compound, symmetry, system, method, remark, result
triclinic C4H10BaN8O6, #2, -, r2SCAN+rVV10, -, hole mass (at 13° from b) 26 m_e; hole mass (at 13° from the normal to the bc plane) 44 m_e
hexagonal As4C16Hf15Ti4, #186, -, r2SCAN+rVV10, -, volume 13.4 Å³/atom
hexagonal LaNi5Sn, #194, -, r2SCAN, -, mean Bader basin volume (La) 18.9 Å³; mean Bader basin volume (Ni) 13.0 Å³; mean Bader basin volume (Sn) 19.2 Å³
bixbyite Dy2O3, -, "As incorporated on the Dy sublattice, 8a site (0, 0, 0), most favorable growth conditions for the defect", r2SCAN with HSE06 band edges, -, formation energy with Fermi level in mid gap 1.64 eV
ZnGeN2, I-42d, at 300 K, r2SCAN, -, frequency below which heat is carried in 100 nm grains (50%) 115 cm-1; frequency below which heat is carried in 100 nm grains (90%) 231 cm-1
cubic AlRuSc2, #225, -, r2SCAN, -, volume 17.7 Å³/atom
tetragonal Au2CuIn, #139, -, r2SCAN, -, energy of formation -0.10 eV/atom
tetragonal Ge4RhSr2Zn3, #115, -, r2SCAN, -, field gradient Vzz (Sr) -1.19 ×10²¹ V/m²; field gradient's asymmetry (Sr) 0.54; quadrupole coupling size (Sr) 8.77 MHz; highest NQR line (Sr) 1.43 MHz
trigonal O6OsScSr, #149, -, HSE06, -, calculated least direct gap 1.39 eV
Na2U3Po6, C2/m, -, r2SCAN+rVV10, -, field gradient Vzz (Na) -0.05 ×10²¹ V/m²; field gradient's asymmetry (Na) 0.16; quadrupole coupling size (Na) 0.130 MHz; highest NQR line (Na) 0.065 MHz
cubic Ir3V, #221, -, PBEsol, -, phonon-limited resistivity at 300 K 11.3 μΩ cm
amorphous Si22.4Zn6.8Ti6.4O64.4, -, -, r2SCAN+rVV10, a learned potential made the glass, electronic dielectric constant 2.70; static dielectric constant 6.25
trigonal Lu2O, #164, -, HSE06, -, density of states within about 0.2 eV of the Fermi level 0.701 states/eV per atom; mean Fermi velocity 4.406 10⁵ m/s
orthorhombic GeIn2Ir2RhY3, #38, -, r2SCAN, -, "electrons per atom (filled shells, In 5s) 1.1; band centre from the Fermi level (filled shells, In 5s) -6.07 eV; electrons per atom (filled shells, In 5p) 2.1; band centre from the Fermi level (filled shells, In 5p) -2.78 eV; electrons per atom (filled shells, Ge 4s) 1.4; band centre from the Fermi level (filled shells, Ge 4s) -9.15 eV"
orthorhombic Ca2Cu2O5, #33, -, r2SCAN, -, bulk modulus 70 GPa
DyOF, R-3m, O vacancy, HSE06, further charges may be stable; 4f levels left out, transition level above valence band (+2/+1) 4.37 eV; transition level below conduction band (+2/+1) 2.29 eV; transition level above valence band (+1/0) 4.74 eV; transition level below conduction band (+1/0) 1.93 eV; transition level above valence band (0/-1) 5.98 eV; transition level below conduction band (0/-1) 0.68 eV